DFT results

Crystal; Space group; Theory; Result
C24H32CdN4O14S2; #2; r2SCAN+rVV10; "mean Bader basin volume (N) 16.3 Å³; mean Bader basin volume (H) 3.9 Å³; mean Bader basin volume (Cd) 14.9 Å³; mean Bader basin volume (C) 10.3 Å³; mean Bader basin volume (O) 18.1 Å³; mean Bader basin volume (S) 5.1 Å³"
NpO6Ra3; #12; r2SCAN+U; sizes of spin moments (with spin-orbit coupling, Np) 0.99 μB